compound, space group, theory, result
ScCu2, I4/mmm, PBEsol, unit cell volume (Z = 2) 87.43 Å³
LiSrAs, Pnma, r2SCAN, unit cell volume (Z = 4) 278.4 Å³
CaCd3, Pm-3m, PBEsol, unit cell volume 94.64 Å³; number of formula units Z 1; volume per atom 23.66 Å³
ZrCo6Ge6, P6/mmm, r2SCAN, unit-cell volume 167.7 Å³; number of formula units Z 1; volume per atom 12.90 Å³
NbWV2Se8, Imm2, PBEsol, unit cell volume (Z = 2) 502.1 Å³
Al3B2P3As2, R3m, PBEsol, unit cell volume (hexagonal axes) 529.0 Å³; number of formula units Z 3
Sc2MoC2N, P-3m1, r2SCAN, unit cell volume 67.02 Å³; number of atoms in the cell 6
TaSiC2, P3m1, PET-MAD-S 1.6 (machine-learned potential), volume of the unit cell (4 atoms) 49.21 Å³
NbCu3, I4/mmm, r2SCAN, conventional cell volume (8 atoms) 105.0 Å³; volume per atom 13.12 Å³
L12 Pd3Au, Pm-3m, PET-OMAD-S (machine-learned potential), cell volume V 60.49 Å³; number of atoms in the cell 4
La5Si3, P63/mcm, r2SCAN, unit cell volume (Z = 2) 482.9 Å³; volume per atom 30.18 Å³
CBr2Se4, Pna21, rVV10, unit-cell volume (28 atoms) 755.4 Å³
CsTaSeF4, Ama2, r2SCAN+rVV10, unit cell volume (28 atoms) 637.0 Å³; volume per atom 22.75 Å³
CaPt2As, I-42d, r2SCAN, volume of the unit cell (Z = 4) 399.5 Å³
AlB3Sb4, P-6m2, PBE+D3(BJ), cell volume V 169.4 Å³; number of formula units Z 1
double perovskite Sr2MgMoO6, I4/m, r2SCAN+U, unit cell volume 246.0 Å³; number of formula units Z 2
Ag2SiSe3, P21/c, SevenNet-0 (machine-learned potential), volume of the conventional unit cell 613.1 Å³; number of atoms in the cell 24
Ir3NiGa2, P-3m1, r2SCAN, unit-cell volume 80.28 Å³; number of formula units Z 1
vysotskite (PdS), P42/m, "PET-MAD (a learned potential that was trained on r2SCAN), at its own relaxed structure and not DFT's", unit cell volume 277.6 Å³; number of formula units Z 8
ordered Ga0.5Al0.5P, R3m, PBE, unit cell volume (hexagonal axes) 250.5 Å³; number of atoms in the cell 12
Rh2Ag3AuZn6, I4mm, r2SCAN, conventional cell volume 355.2 Å³; number of formula units Z 2
CuSn2ZnO4, P4mm, rev-vdW-DF2, volume of the conventional unit cell (8 atoms) 133.1 Å³
Cs2MnH3F3, Fmm2, PBEsol, volume of the unit cell (36 atoms) 680.9 Å³
TiMn2Si6, C222, PBE, conventional cell volume (Z = 2) 222.3 Å³; volume per atom 12.35 Å³